Computed values

* Na2RaSnSe4 (I-42m): PBEsol cell volume V 481.3 Å³, number of formula units Z 2
* Ta2WMo3 (Amm2, #38): r²SCAN conventional cell volume 197.1 Å³, number of formula units Z 2
* BaAgVTe3 (P21/m): r²SCAN unit-cell volume (Z = 2) 356.4 Å³
* GaAl2NAs2 (P3m1): RPBE unit-cell volume 118.8 Å³, number of formula units Z 1, volume per atom 19.79 Å³